First-principles data

triclinic C9H14N2O2S2 (space group P-1, no. 2) was studied in r²SCAN+rVV10, where its 2p-projected electron count per N site in the occupied bands equals 3.1, its normalized first moment of the occupied N 2p projected density of states about the VBM equals -5.95 eV, its 3p-projected electron count per S site in the occupied bands equals 4.4 and its normalized first moment of the occupied S 3p projected density of states about the VBM equals -1.43 eV.
Within DFT-r2SCAN, Tl3SbO7 (space group Cmcm) is found to have a 5p-projected electron count per Sb site in the occupied bands of 1.1, a barycentre of the filled part of the Sb 5p band referenced to the Fermi energy of -4.51 eV, a 2p-projected electron count per O site in the occupied bands of 4.9 and a barycentre of the filled part of the O 2p band referenced to the Fermi energy of -2.36 eV.
Within DFT-r2SCAN, tetragonal Y5Zn4In (space group P4/mmm, no. 123) is found to have a 4d-projected electron count per Y site in the occupied bands of 2.4, a barycentre of the filled part of the Y 4d band referenced to the Fermi energy of -1.75 eV, a 3d-projected electron count per Zn site in the occupied bands of 9.9, a barycentre of the filled part of the Zn 3d band referenced to the Fermi energy of -7.19 eV, a 5s-projected electron count per In site in the occupied bands of 1.2 and a barycentre of the filled part of the In 5s band referenced to the Fermi energy of -5.76 eV.
Within DFT-r2SCAN, Pd6Au3Ga (space group P21/m) is found to have a 4d-projected electron count per Pd site in the occupied bands of 9.4, a barycentre of the filled part of the Pd 4d band referenced to the Fermi energy of -2.38 eV, a 5d-projected electron count per Au site in the occupied bands of 9.7, a barycentre of the filled part of the Au 5d band referenced to the Fermi energy of -3.95 eV, a 4s-projected electron count per Ga site in the occupied bands of 1.1 and a barycentre of the filled part of the Ga 4s band referenced to the Fermi energy of -7.08 eV.
Within r²SCAN+rVV10, Tl3BiI4Br2 (space group C2) is found to have a 5p-projected electron count per I site in the occupied bands of 5.2, a normalized first moment of the occupied I 5p projected density of states about the VBM of -1.63 eV, a 4p-projected electron count per Br site in the occupied bands of 5.4 and a normalized first moment of the occupied Br 4p projected density of states about the VBM of -2.24 eV.
triclinic C12H10N4O3 (space group P-1, no. 2) was studied in r²SCAN+rVV10, where its 2p-projected electron count per C site in the occupied bands equals 2.7, its normalized first moment of the occupied C 2p projected density of states about the VBM equals -5.14 eV, its 1s-projected electron count per H site in the occupied bands equals 0.7, its normalized first moment of the occupied H 1s projected density of states about the VBM equals -6.25 eV, its 2p-projected electron count per O site in the occupied bands equals 4.5 and its normalized first moment of the occupied O 2p projected density of states about the VBM equals -3.61 eV.
Within DFT-r2SCAN, Sc6Ga2ON (space group Fm-3m) is found to have a 3d-projected electron count per Sc site in the occupied bands of 1.8, a barycentre of the filled part of the Sc 3d band referenced to the Fermi energy of -2.33 eV, a 4s-projected electron count per Ga site in the occupied bands of 1.2, a barycentre of the filled part of the Ga 4s band referenced to the Fermi energy of -6.88 eV, a 4p-projected electron count per Ga site in the occupied bands of 2.8 and a barycentre of the filled part of the Ga 4p band referenced to the Fermi energy of -2.24 eV.
Ni6GeSb (space group P4/mmm) was studied in DFT-r2SCAN, where its 5s-projected electron count per Sb site in the occupied bands equals 1.6, its barycentre of the filled part of the Sb 5s band referenced to the Fermi energy equals -11.18 eV, its 5p-projected electron count per Sb site in the occupied bands equals 3.5 and its barycentre of the filled part of the Sb 5p band referenced to the Fermi energy equals -5.65 eV.